Simulation summary

Q: What does r²SCAN give for the Y-Ni-In compound Y6NiIn2 (space group P-62m, no. 189)?
A: The n(Y 4d) per atom summed over filled states is 2.0, the mean energy of the filled yttrium 4d states measured from the Fermi level is -1.30 eV, the n(Ni 3d) per atom summed over filled states is 8.8, the mean energy of the filled nickel 3d states measured from the Fermi level is -1.90 eV, the n(In 5s) per atom summed over filled states is 1.2 and the mean energy of the filled indium 5s states measured from the Fermi level is -5.52 eV.